Calculated properties

## WRh9Ga2 (space group P4/mmm)
r²SCAN results
field gradient Vzz (W): -1.07 ×10²¹ V/m²
field gradient's asymmetry (W): 0.00
field gradient Vzz (Ga): 0.57 ×10²¹ V/m²
field gradient's asymmetry (Ga): 0.00
quadrupole coupling size (Ga): 2.36 MHz
highest NQR line (Ga): 1.18 MHz